Computed values

When a (112)-oriented GdPd surface (Cmcm, No. 63) is calculated with r2SCAN meta-GGA, the surface formation energy is 1.2 J m⁻².

When a (20-21)-oriented D019 Ti<sub>3</sub>In surface (P6<sub>3</sub>/mmc, No. 194) is calculated with r²SCAN+rVV10, the surface formation energy is 1.9 J m⁻².

We ran r2SCAN meta-GGA on a (111)-oriented RbBaYWO<sub>6</sub> surface (P4<sub>2</sub>/mmc, No. 131) and found that its surface formation energy is 1.2 J m⁻².

We ran r2SCAN meta-GGA on the (101) surface of orthorhombic Ca2Si (Pnma) (ending in CaSi over Ca) and found that its surface formation energy is 0.9 J m⁻².

When a (001)-oriented Ba<sub>3</sub>Sc<sub>2</sub>O<sub>5</sub>F<sub>2</sub> surface (I4/mmm, No. 139) (terminated by F over Ba) is calculated with r2SCAN meta-GGA, the surface formation energy is 0.3 J m⁻².

When a (10-10)-oriented Cu<sub>3</sub>Sn surface (P6<sub>3</sub>/mmc, No. 194) is calculated with r2SCAN meta-GGA, the surface formation energy is 0.9 J m⁻².

When a (110)-oriented Mo<sub>3</sub>Mn surface (P4/nmm, No. 129) is calculated with r2SCAN meta-GGA, the surface formation energy is 2.6 J m⁻².

We ran r2SCAN meta-GGA on a (001)-oriented La<sub>2</sub>Ru<sub>2</sub>Ga<sub>3</sub> surface (P-1, No. 2) (terminated by half a plane of Ga over Ru) and found that its surface formation energy is 1.2 J m⁻².

When a (221)-oriented BaBi<sub>3</sub> surface (Pm-3m, No. 221) is calculated with r²SCAN+rVV10, the surface formation energy is 0.5 J m⁻².

We ran r²SCAN+rVV10 on a (100)-oriented Rb<sub>5</sub>CuO<sub>2</sub>S surface (P4/mmm, No. 123) and found that its surface formation energy is 0.3 J m⁻².

When the (111) surface of NiAl3 (Pnma) (no spin) is calculated with r2SCAN meta-GGA, the surface formation energy is 1.4 J m⁻².

We ran MACE-MPA-0 (machine-learned potential) on a (11-20)-oriented SrCrF<sub>6</sub> surface (R-3m, No. 166) (7.1 Å film) and found that its surface formation energy is 0.0 J m⁻².